Calculated properties

[r2SCAN+rVV10] CsTlCl3 (I4/m): electron mass (in the ab plane) = 0.46 m_e, electron mass (along c) = 0.37 m_e
[SOGGA] LiIrSi2O6 (R3): electron effective mass = 0.70 m_e